Calculated properties

When GaAs(110) contacted by TiCr2 is calculated with DFT (r2SCAN), the interfacial energy is 0.55 J/m2.
We ran DFT (r2SCAN) on larnite (C2S) (for T = 600 K) and found that its frequency at which the normalised accumulated lattice thermal conductivity reaches 50% is 84 cm-1 and its frequency at which the normalised accumulated lattice thermal conductivity reaches 90% is 411 cm-1.